Computed values

ordered Cs<sub>2.5</sub>Li<sub>0.5</sub>Bi [P6<sub>3</sub>/mmc, #194] | r²SCAN+rVV10 | per-atom electron population of the occupied Cs(5p) states: 6.0 | VBM-referenced center of mass of the occupied Cs 5p partial DOS: -9.97 eV | per-atom electron population of the occupied Bi(6s) states: 1.8 | VBM-referenced center of mass of the occupied Bi 6s partial DOS: -9.09 eV | per-atom electron population of the occupied Bi(6p) states: 4.7 | VBM-referenced center of mass of the occupied Bi 6p partial DOS: -0.52 eV
CoPt3 [R-3m] | r²SCAN | formation energy per atom: -0.1 eV atom⁻¹
In7GaAs8 [I-4m2], P substituting for As (next to 4 In), 1 in 16 | HSE | calculated widest band gap in the vicinity of the Fermi level: 0.445 eV | calculated gap between the highest occupied and lowest unoccupied levels: 0.445 eV
P-6m2 MoP(0001) on P3112 V6C5(0001) | r²SCAN+rVV10 | interfacial work of separation: 5.92 J/m2 | minimum atom–atom distance between film and substrate: 2.08 Å | contact potential: -1.33 eV